## CaRuIrC2 in I-4m2
r2SCAN results
volume of the conventional unit cell (10 atoms): 142.5 Å³

## GaFePt2 in #139
r2SCAN results
volume of the conventional unit cell: 114.0 Å³
number of atoms in the cell: 8

## Al8In2P5Sb4As in #8
MACE-MPA-0 (machine-learned potential) results
volume of the conventional unit cell: 1007 Å³
number of formula units Z: 2

## β-USrO4
r2SCAN results
volume of the conventional unit cell (24 atoms): 358.6 Å³
volume per atom: 14.94 Å³

## HfSnWGeO8 in Imm2
SevenNet-l3i5 (machine-learned potential) results
volume of the conventional unit cell: 284.7 Å³
number of formula units Z: 2
volume per atom: 11.86 Å³

## AlZnNSe in #160
optPBE-vdW results
volume of the conventional unit cell (hexagonal axes): 194.0 Å³
number of formula units Z: 3

## Cr3CaRb3CsBr6Cl6 in #148
r2SCAN+rVV10 results
volume of the conventional unit cell (hexagonal axes, Z = 3): 1693 Å³

## SnS2 in #14
HSE06+D3(BJ) results
volume of the conventional unit cell (Z = 4): 309.1 Å³
volume per atom: 25.76 Å³

## Y2La3Si5 in #12
r2SCAN results
volume of the conventional unit cell (80 atoms): 1949 Å³

## PdSeS in #19
r2SCAN+rVV10 results
volume of the conventional unit cell: 246.7 Å³
number of atoms in the cell: 12
volume per atom: 20.56 Å³

## Ga2SSe2 in #9
PET-OMat-S (machine-learned potential) results
volume of the conventional unit cell: 507.8 Å³
number of atoms in the cell: 20

## PtCu3 in Pm-3m
PBEsol results
volume of the conventional unit cell (Z = 1): 49.19 Å³

## fluorite CdF2 in #225
PBEsol results
volume of the conventional unit cell (Z = 4): 156.9 Å³

## Nb3VS8 in R-3m
r2SCAN+rVV10 results
volume of the conventional unit cell (hexagonal axes): 712.1 Å³
number of formula units Z: 3

## InScS3 in #36
rev-vdW-DF2 results
volume of the conventional unit cell: 465.6 Å³
number of atoms in the cell: 20

## InTlCs2Cl6 in #123
r2SCAN results
volume of the conventional unit cell (10 atoms): 334.3 Å³
volume per atom: 33.43 Å³

## PtV5 in #65
PBEsol results
volume of the conventional unit cell: 158.3 Å³
number of atoms in the cell: 12

## DyBa2SbS6 in #225
PBEsol results
volume of the conventional unit cell: 1022 Å³
number of formula units Z: 4

## LaNi4B in P6/mmm
r2SCAN results
volume of the conventional unit cell (Z = 2): 154.6 Å³

## MoAlCl6 in #12
r2SCAN+rVV10 results
volume of the conventional unit cell (32 atoms): 720.6 Å³
volume per atom: 22.52 Å³

## Tl3PS4 in I-43m
rev-vdW-DF2 results
volume of the conventional unit cell: 437.9 Å³
number of atoms in the cell: 16
volume per atom: 27.37 Å³

## PdPb5Bi4 in I-4
r2SCAN results
volume of the conventional unit cell (40 atoms): 1246 Å³
volume per atom: 31.14 Å³

## C54 TiGe2 in Fddd
PBEsol results
volume of the conventional unit cell: 371.7 Å³
number of atoms in the cell: 24

## Hf5CP3N in #8
PET-OMat-S (machine-learned potential) results
volume of the conventional unit cell (Z = 2): 317.4 Å³
volume per atom: 15.87 Å³

## TiHfN in #129
HSE06 results
volume of the conventional unit cell (Z = 2): 81.50 Å³

## Mg3HgSTe3 in #160
HSE06 results
volume of the conventional unit cell (hexagonal axes): 747.8 Å³
number of atoms in the cell: 24
volume per atom: 31.16 Å³

## Pt2CoFe in #119
EAM (force field) results
volume of the conventional unit cell: 102.6 Å³
number of atoms in the cell: 8

## NiTaGe in #129
MACE-MPA-0 (machine-learned potential) results
volume of the conventional unit cell (6 atoms): 94.29 Å³

## NiGdO3 in #62
r2SCAN results
volume of the conventional unit cell: 214.6 Å³
number of atoms in the cell: 20

## CuAl2 in I4/mmm
PET-OMat-S (machine-learned potential) results
volume of the conventional unit cell: 87.01 Å³
number of atoms in the cell: 6

## CsI in #74
PBE results
volume of the conventional unit cell (40 atoms): 7692 Å³
volume per atom: 192.3 Å³

## Eu2O6S in #15
PBEsol results
volume of the conventional unit cell (Z = 4): 440.3 Å³